With GGA-PBEsol, we obtain for Zr2Pt2SnSi (R3m) a frequency of the lowest Γ-point optical mode (negative values denote imaginary frequencies) of 81.71 cm⁻¹, an ε∞ (isotropic average) of 16.71 and an isotropically averaged refractive index n(λ → ∞) of 4.088. Calculations on Al4P2AsSb (Amm2) with LDA yield a direction-averaged hole mass mh (harmonic mean) of 0.256 m₀. Calculations on Ba4La2Zn (I4/mmm) with r²SCAN yield a formation enthalpy of -0.04 eV atom⁻¹. Calculations on Ca2AcRuO6 (Pc) with HSE yield a calculated electronic band gap of 2.86 eV. With HSE, we obtain for SiO2 (Pnma) a frequency of the lowest Γ-point optical mode (negative values denote imaginary frequencies) of 103.2 cm⁻¹. With r2SCAN+rVV10, we obtain for InSn2GeTe4 (P2/m) a 5s-projected electron count per In site in the occupied bands of 1.5, a centroid of the occupied In 5s PDOS (EF = 0) of -4.66 eV, a 5p-projected electron count per In site in the occupied bands of 1.6, a 5s-projected electron count per Sn site in the occupied bands of 1.8, a centroid of the occupied Sn 5s PDOS (EF = 0) of -6.45 eV and a 5p-projected electron count per Sn site in the occupied bands of 2.0. Calculations on Ni6SiB2 (Immm) with r²SCAN yield an ε2^inter(3 eV) of 9.3 and an ε2^inter(5 eV) of 7.7. With rev-vdW-DF2, we obtain for Hf substituting for Y (next to 5 P and 1 Se) in Y4P3Se (I4/mmm) (1 in 16) (remark: doubtful: it includes the strain energy of another functional's geometry) a substitution energy of 1.37 eV.